With r2SCAN, we obtain for AuNiS2 (gold nickel sulfide) in P2/c, #13 a unit cell volume of 135.8 Å³ and a number of formula units Z of 2.

Calculations on HfV3N4 in Cmmm with PBE (remark: doubtful) yield a cell volume V of 154.3 Å³ and a number of atoms in the cell of 16.

With PBEsol, we obtain for Cs2RuBr6 (cesium ruthenium bromide) in Fm-3m, #225 a volume of the unit cell (Z = 4) of 1167 Å³.

With SevenNet-l3i5 (machine-learned potential), we obtain for In2Al2PAs3 in Pmm2, #25 a volume of the conventional unit cell of 205.4 Å³ and a number of formula units Z of 1.

With r2SCAN+rVV10, we obtain for CdGaAsS in R3m a unit cell volume (hexagonal axes, Z = 3) of 283.6 Å³.

Calculations on KMgSb in P4/nmm with r2SCAN+rVV10 yield a unit cell volume of 188.3 Å³, a number of atoms in the cell of 6 and a volume per atom of 31.39 Å³.

Calculations on NaCuO2 in C2/m with r2SCAN+rVV10 yield a unit cell volume of 88.96 Å³, a number of formula units Z of 2 and a volume per atom of 11.12 Å³.

With r2SCAN, we obtain for sodium scandium tetrafluoride in P-6, #174 a volume of the unit cell of 189.2 Å³ and a number of atoms in the cell of 18.